Task: estimate the r²SCAN+D3(BJ) result for Al4YSr [F-43m, cubic].
Answer: volume of the conventional unit cell 510.0 Å³ and number of atoms in the cell 24

Q: What does r2SCAN meta-GGA give for NiCo3Y2Ge4 [P-4m2, tetragonal]?
A: The volume of the conventional unit cell is 156.7 Å³ and the number of atoms in the cell is 10.

Q: What does r²SCAN+rVV10 give for Sb4As2Se3 [P-3m1, trigonal]?
A: The volume of the conventional unit cell (Z = 1) is 243.3 Å³.

Q: What does GGA-PBEsol give for MgBeGeTe4 [I-4, tetragonal]?
A: The volume of the conventional unit cell (14 atoms) is 411.2 Å³.

Task: estimate the GGA-PBEsol result for Cd6SeTe5 [Cm].
Answer: volume of the conventional unit cell 796.5 Å³, number of formula units Z 2 and volume per atom 33.19 Å³

Task: estimate the PET-OMat-S (machine-learned potential) result for Co3V2 [P2_1/m, monoclinic].
Answer: volume of the conventional unit cell 115.4 Å³ and number of formula units Z 2

Task: estimate the GGA-PBE result for CuPt-type GaInP2.
Answer: volume of the conventional unit cell (hexagonal axes) 283.6 Å³, number of atoms in the cell 12 and volume per atom 23.63 Å³

Task: estimate the r2SCAN meta-GGA result for Pd8P [P4/nmm, tetragonal].
Answer: volume of the conventional unit cell (18 atoms) 269.3 Å³ and volume per atom 14.96 Å³

Task: estimate the r2SCAN meta-GGA result for Co2YSi2 [I4/mmm, tetragonal].
Answer: volume of the conventional unit cell 144.4 Å³, number of atoms in the cell 10 and volume per atom 14.44 Å³

Task: estimate the HSE06 hybrid DFT result for RhPt3Zn4 [P4/mmm].
Answer: volume of the conventional unit cell (Z = 1) 111.7 Å³

Q: What does r²SCAN+rVV10 give for Ru2NaO4 [P-1, triclinic]?
A: The volume of the conventional unit cell (14 atoms) is 167.0 Å³.

Q: What does rVV10 give for SnGa2ZnO6 [P-3m1, trigonal]?
A: The volume of the conventional unit cell (10 atoms) is 122.1 Å³.

Q: What does DFT-LDA give for TiCs2IBr4Cl [I4mm, tetragonal]?
A: The volume of the conventional unit cell (18 atoms) is 562.3 Å³ and the volume per atom is 31.24 Å³.

Task: estimate the PET-MAD-S 1.6+D3(BJ) (machine-learned potential) result for Ga5In3Se5S3 [P3m1, trigonal].
Answer: volume of the conventional unit cell 400.2 Å³ and number of atoms in the cell 16

Task: estimate the PET-MAD-S 1.6 (machine-learned potential) result for CuLi2RbSe2 [I4mm, tetragonal].
Answer: volume of the conventional unit cell (12 atoms) 297.5 Å³

Task: estimate the r2SCAN meta-GGA result for PdMn3B4 [Pmmn, orthorhombic].
Answer: volume of the conventional unit cell (Z = 2) 143.2 Å³